## VAu in P4/mmm, tetragonal
PET-OMat-S (machine-learned potential) results
conventional cell volume (Z = 1): 31.33 Å³

## Sc2AlN3 in C2/m
r2SCAN results
conventional cell volume: 251.3 Å³
number of formula units Z: 4
volume per atom: 10.47 Å³

## Li4Ti5V3O16 in P2/m, monoclinic
r2SCAN+U results
conventional cell volume (28 atoms): 294.6 Å³

## FeSb2O6 in P42/mnm, tetragonal
r2SCAN results
unit cell volume (18 atoms): 206.7 Å³
volume per atom: 11.49 Å³

## Co2Al3 in R-3m, rhombohedral
PBEsol results
unit cell volume (hexagonal axes, 15 atoms): 191.1 Å³
volume per atom: 12.74 Å³

## Cd5Sn3 in P4/mmm
HSEsol results
volume of the conventional unit cell: 187.3 Å³
number of formula units Z: 1

## Nb6GaGe in Pm-3
PET-MAD-S 1.6 (machine-learned potential) results
unit cell volume (Z = 1): 138.2 Å³

## ZrTa2S2Se4 in P3m1, trigonal
r2SCAN+D3(BJ) results
unit cell volume (Z = 1): 206.0 Å³